First-principles data

Calculations on PbCaBr₄ [C2/m] with r2SCAN+rVV10 yield a minimum Ca–Br interatomic distance of 2.89 Å and a minimum Pb–Br interatomic distance of 3.02 Å.